Crystal  Symmetry  System  Theory  Remark  Result
ZnMnZr2  P4/mmm  -  DFT-r2SCAN  -  avg. Bader charge (Zr) 1.05 e; avg. Bader charge (Mn) -0.94 e; avg. Bader charge (Zn) -1.16 e
Ba3AsN  C2/m  (110) slab, BaAs termination above 2 Ba, from the bulk band edges  r²SCAN+rVV10  -  CBM depth below vacuum 1.72 eV
Zn3Rh4Ge  R-3m  -  DFT-r2SCAN  -  spectral reflectance R(λ) at 450 nm 51 %; spectral reflectance R(λ) at 550 nm 51 %; spectral reflectance R(λ) at 633 nm 49 %; spectral reflectance R(λ) at 650 nm 49 %
Ga–O glass (40 at.% Ga and 60 at.% O)  -  boron substituting for gallium, mean value for the sites sampled  DFT-HSE06  this method missed its lab check; a learned potential made the glass; only 3 of 6 sites gave a value  vertical charge transition level above the VBM, charge +1 to 0 2.80 eV; vertical defect level below Ec, charge state +1 to 0 1.01 eV